Computed values

[r2SCAN] C14 NdOs₂, 189Os Mössbauer spectrum: mean isomer shift against a source of ¹⁸⁹Ir = -1.35 mm/s
[r2SCAN] trigonal PaSc₂Os₃ intermetallic in P3̄m1, 189Os Mössbauer spectrum: mean isomer shift against a source of ¹⁸⁹Ir = -1.11 mm/s